Calculated properties

Y6AuSe2S3 (C2/m); DFT (r2SCAN); elastic tensor component C44: 66.7 GPa; elastic tensor component C55: 65.9 GPa; elastic tensor component C66: 47.3 GPa; elastic tensor component C15: -23.7 GPa; elastic tensor component C25: 22.4 GPa; elastic tensor component C35: -0.8 GPa
SrZnMn(PO4)2 (P-1), (01-1) surface; r²SCAN+U; E_ads(H2O) on a metal or metalloid ion: -0.86 eV; E_ads(NH3) on a metal or metalloid ion: -0.81 eV; ΔΔE_ads(H2O − NH3) at a metal/metalloid ion site: -0.05 eV
β-divanadium pentoxide, fluorine-on-oxygen substitution, Wyckoff position 2e at (0.68, 0.25, 0.0); r²SCAN+rVV10 with HSE06 band edges (remark: further charges may be stable); number of unpaired spins in charge state +1: 0.00; number of unpaired spins in charge state 0: 1
V5Zn (Cmmm); PET-OMAD-S (machine-learned potential); bulk modulus B: 160 GPa
monoclinic hafnium(IV) oxide, indium–silicon complex (In(Hf)–Si(Hf)); hybrid DFT (HSE06); pair binding energy ((In(Hf)–Si(Hf))^0 from In(Hf)^- + Si(Hf)^+, energy cost of separating the pair): 0.77 eV; pair binding energy ((In(Hf)–Si(Hf))^- from In(Hf)^- + Si(Hf)^0, energy cost of separating the pair): 0.35 eV
CsRb2Ge2Br7 (C2/m); r²SCAN+rVV10; absolute value of the nuclear quadrupole coupling constant of rubidium: 4.79 MHz; position of the highest-frequency peak in the rubidium NQR spectrum: 2.40 MHz; germanium electric field gradient (V_zz): -1.46 ×10²¹ V/m²; EFG asymmetry parameter η at the Ge site: 0.95; absolute value of the nuclear quadrupole coupling constant of germanium: 6.94 MHz; position of the highest-frequency peak in the germanium NQR spectrum: 1.07 MHz
Rb2AgInCl6 (Fm-3m), in the Rb2AgGaCl6 lattice; DFT (PBEsol) (remark: doubtful); mean high-frequency relative permittivity: 4.028; isotropically averaged refractive index n(λ → ∞): 2.007
Sr2Cu4AuGe3 (P-4m2); DFT (r2SCAN); average net Bader charge per Sr atom: 1.40 e; average net Bader charge per Cu atom: -0.16 e; average net Bader charge per Au atom: -0.71 e; average net Bader charge per Ge atom: -0.48 e
CsSn (P-43n), at 300 K; DFT (r2SCAN); third- to second-order force ratio F_3/F_2 in percent at classical thermal displacements: 24; four-phonon percentage of the total scattering rate of heat-carrying phonons: 8; wave-like tunneling share of κ_L in percent: 45
ZrIn2Ga (I4/mmm); DFT-LDA; lowest optical phonon frequency at Γ (imaginary shown as negative): 89.47 1/cm
AlGaB4 (Immm); AM05; N(E) within ~0.2 eV of E_F: 0.133 states/eV per atom
SrY2F8 (P4/mmm), chlorine-on-fluorine substitution, 1 out of 24; hybrid DFT (HSE06); theoretical max. energy gap near E_F: 7.514 eV; theoretical HOMO-LUMO energy gap ΔE_HL: 7.514 eV
Sr4Sn4O11 (P1); DFT (r2SCAN) (remark: signs depend on the cell's orientation); second-order NLO tensor element d23: 2.34 pm/V; second-order NLO tensor element d13: -1.80 pm/V; second-order NLO tensor element d14: 0.83 pm/V; second-order NLO tensor element d32: -0.50 pm/V
CsCeS2 (P63/mmc); r²SCAN+rVV10; saturation magnetization: 0.093 T
Ge5Si3 (R3m), +2.4% uniaxial strain along [11-20]; Tersoff (force field); E(ε) − E(0): 5.574 meV per atom; uniaxial stress (+ tensile, − compressive): 3.449 GPa
KHO (Cmc21); DFT (r2SCAN); lowest optical phonon frequency at Γ (imaginary shown as negative): 66.64 1/cm; mean high-frequency relative permittivity: 2.366; isotropically averaged refractive index n(λ → ∞): 1.538; vs experiment: KHO (P21/m): refractive index 1.486 (at 589 nm, least principal value)